Calculated properties

At the r2SCAN level, Zr3Pd4Ge4 (Immm) shows a K0 of 160 GPa.
At the r²SCAN+rVV10 level, K3Pb2TaS6 (C2/m) shows a conduction-band density-of-states effective mass of 7.0 m₀, a NC (300 K) of 4.7e+20 cm⁻³, an energy difference between the first and second conduction bands of 0.00 eV, an effective hole mass of 0.39 m₀, a mdh* of 2.5 m₀ and an effective density of states in the valence band at 300 K of 9.7e+19 cm⁻³.